Computed values

Ag3Sn (P63/mmc) was studied in AM05, where its density of states within about 0.2 eV of the Fermi level equals 0.265 states/eV per atom. Within r2SCAN+U, BaFeSn2F8 (P-1) is found to have a gap slope with pressure of -46.1 meV/GPa, a calculated gap slope with log volume of 1.96 eV, a calculated least direct gap slope with log volume of 1.68 eV, a log moment slope with log volume of 0.00 and a hydrostatic bulk modulus of 42.5 GPa. La3Pd3In2Sn (Amm2) was studied in r2SCAN, where its resistivity times mean free path along worst axis equals 29.4 ×10⁻¹⁶ Ω m². Within r2SCAN+rVV10, C3H10Cd2N2Se2 (Cmc21) is found to have a mean Bader charge (N) of -1.15 e, a mean Bader charge (H) of 0.17 e, a mean Bader charge (Cd) of 0.84 e, a mean Bader charge (C) of 0.24 e and a mean Bader charge (Se) of -0.89 e. Within r2SCAN, ruthenium monosilicide (Pnma) is found to have an elastic Debye temperature of 532.1 K. Within r2SCAN, AgHf2(PO4)3 (R-3c) is found to have a highest mode slope of 6.5 cm-1/GPa, a highest mode Gruneisen parameter of 0.67, a least Gruneisen parameter of modes from 50 cm-1 of -20.1 and a bulk modulus of 124 GPa. Within r2SCAN+rVV10, AuIn2Te (Pmn21) is found to have a states at Fermi level with spin-orbit coupling of 0.19 per eV per atom. Within HSE06, GaAl2Te3 (C2/m) is found to have a calculated band gap of 1.97 eV. Within r2SCAN, EuCo2As2 (I4/mmm) is found to have a unscreened plasma energy of free electrons of 3.50 eV, a least unscreened plasma energy over polarisations of 3.29 eV, a lowest plasmon of 17.12 eV, a plasmonic quality −ε1/ε2 at 633 nm of 0.07, a sunlight absorbed by an opaque piece of 48 % and a daylight through a 10 nm film of 36 %. Within r2SCAN, Mn3Pt7 (C2/m) is found to have a states at Fermi level with spin-orbit coupling of 0.68 per eV per atom and a cohesive energy with spin-orbit coupling of 5.09 eV/atom. Within r2SCAN+U, CsK2NpCl6 (P21/c) is found to have a nearest neighbours (Np–Cl) of 2.75 Å, a nearest neighbours (K–Cl) of 3.11 Å and a nearest neighbours (Cs–Cl) of 3.39 Å. Within r2SCAN+SOC, electrons in ZnInAlTeSe3 (P1) is found to have a highest power factor over relaxation time (with a coefficient of at least 100 microvolt per K, 300 K) of 1.7 ×10¹⁰ W/(m K² s), a highest power factor over relaxation time (with a coefficient of at least 100 microvolt per K, 600 K) of 10 ×10¹⁰ W/(m K² s) and a highest power factor over relaxation time (with a coefficient of at least 100 microvolt per K, 900 K) of 31 ×10¹⁰ W/(m K² s). Within r2SCAN, FeCo5 (P-62m) is found to have a states at the Fermi level per eV per atom of its element (Fe 3d) of 1.12 and a states at the Fermi level per eV per atom of its element (Co 3d) of 0.99. C3H9ClGe (P21/m) (on the lattice of C3H9ClSi) was studied in HSE06+D3, where its calculated smallest direct gap equals 6.852 eV. a NbCr2/GaN (10-10) Schottky junction was studied in r2SCAN, where its interface energy equals 1.20 J/m². Within r2SCAN, CuNiIrS4 (Imma) is found to have a calculated band gap of 0.00 eV. C6H7N3O2 (P21/c) was studied in r2SCAN+rVV10, where its energy of formation equals -0.16 eV per atom. Within r2SCAN+rVV10, KHBr (C2/m) is found to have a volume of 28.6 Å³ per atom. Within r2SCAN, HfTiSn (P-62m) is found to have an interband ε2 (0.5 eV) of 47, an interband ε2 (0.75 eV) of 29, an interband ε2 (1 eV) of 31, an interband ε2 (1.25 eV) of 40, an interband ε2 (1.5 eV) of 28 and an interband ε2 (2 eV) of 13. The (10-1) surface of CuPt2S4 (P2/m) (ending in Cu over 2 S, from the bulk band edges) was studied in HSE06, where its surface ionization energy equals 6.12 eV. Within r2SCAN+D3(BJ), SnCl3 (R-3) is found to have a volume of 34.3 Å³ per atom. Within r2SCAN+rVV10, indium(I) selenide (C2/m) is found to have a plasma frequency of 3.48 eV, a rms Fermi velocity of 6.52 ×10⁵ m/s, a resistivity times mean free path of 29.0 ×10⁻¹⁶ Ω m², a lowest plasma frequency of 3.30 eV, a highest plasma frequency of 3.74 eV and a resistivity times mean free path along best axis of 24.9 ×10⁻¹⁶ Ω m². Within r2SCAN, W2RhIr9 (P4/mmm) is found to have a nearest neighbours (W–Ir) of 2.66 Å, a nearest neighbours (Ir–Ir) of 2.71 Å and a nearest neighbours (Rh–Ir) of 2.73 Å. Within r2SCAN+rVV10, RbSrCdBr5 (C2/c) is found to have a mean Bader basin volume (Rb) of 30.4 Å³, a mean Bader basin volume (Sr) of 19.6 Å³, a mean Bader basin volume (Cd) of 21.5 Å³ and a mean Bader basin volume (Br) of 44.8 Å³.